Calculated properties

Ba$_{3}$Si$_{2}$B$_{6}$O$_{16}$ in P-1, #2, vacancy on the boron sublattice, Wyckoff 2i, x = 0.48, y = 0.09, z = 0.25, growth conditions giving the defect its lowest formation energy; r2SCAN with HSE06 band edges (remark: further charges may be stable); formation energy with Fermi level at valence band top (charge +3) 3.67 eV; formation energy with Fermi level at valence band top (charge +2) 4.13 eV; formation energy with Fermi level at valence band top (charge +1) 3.63 eV; formation energy with Fermi level at valence band top (charge 0) 5.28 eV; formation energy with Fermi level at valence band top (charge -1) 7.31 eV; formation energy with Fermi level at valence band top (charge -2) 9.79 eV
ScSbSe$_{3}$ in R3m, #160, selenium-on-antimony antisite, at the chemical potential limit most favorable to the defect; r2SCAN+rVV10 with HSE06 band edges (remark: further charges may be stable); formation energy with Fermi level at valence band top (charge +1) 1.07 eV; formation energy with Fermi level at valence band top (charge 0) 0.93 eV; formation energy with Fermi level at valence band top (charge -1) 0.94 eV; formation energy with Fermi level at valence band top (charge -3) 1.31 eV
ordered In$_{0.25}$Al$_{0.75}$Sb in P-43m, #215, vacancy on the antimony sublattice, at the chemical potential limit most favorable to the defect; r2SCAN+rVV10 with HSE06 band edges (remark: further charges may be stable); formation energy with Fermi level at valence band top (charge +3) 2.90 eV; formation energy with Fermi level at valence band top (charge +2) 2.88 eV; formation energy with Fermi level at valence band top (charge +1) 2.49 eV; formation energy with Fermi level at valence band top (charge 0) 3.07 eV; formation energy with Fermi level at valence band top (charge -1) 3.63 eV; formation energy with Fermi level at valence band top (charge -2) 4.97 eV
monoclinic barium orthotitanate, interstitial hydrogen atom, at the chemical potential limit most favorable to the defect; r2SCAN with HSE06 band edges; formation energy with Fermi level at valence band top (charge +1) -2.17 eV; formation energy with Fermi level at valence band top (charge -1) 5.45 eV
delafossite CuGaO2 in R-3m, N on O's site, in the growth that favours it most; r2SCAN with HSE06 band edges; formation energy with Fermi level at valence band top (charge 0) 4.04 eV; formation energy with Fermi level at valence band top (charge -1) 4.24 eV
TeSe2 in R-3m, Nb on Te's site, in the growth that favours it most; r2SCAN+rVV10 with HSE06 band edges; formation energy with Fermi level at valence band top (charge +1) 0.03 eV; formation energy with Fermi level at valence band top (charge 0) 0.44 eV
MgZn3Se4 in P-43m, Sm on Zn's site, in the growth that favours it most; r2SCAN with HSE06 band edges; formation energy with Fermi level at valence band top (charge +1) -0.29 eV; formation energy with Fermi level at valence band top (charge 0) 2.31 eV; formation energy with Fermi level at valence band top (charge -1) 5.57 eV
scheelite-type calcium molybdate, molybdenum self-interstitial, at the chemical potential limit most favorable to the defect; r2SCAN with HSE06 band edges (remark: further charges may be stable); formation energy with Fermi level at valence band top (charge +4) -7.58 eV; formation energy with Fermi level at valence band top (charge +3) -6.14 eV; formation energy with Fermi level at valence band top (charge +2) -4.09 eV; formation energy with Fermi level at valence band top (charge 0) 2.63 eV